Computed values

formula & symmetry & method & total (electronic + ionic) dielectric constant & measured \\
\hline
rhombohedral KNbO3 & R3m & r2SCAN+D3(BJ)-ATM & 36.7 & KNbO3 (Amm2): static permittivity = 700 (293 K, approximate value) \\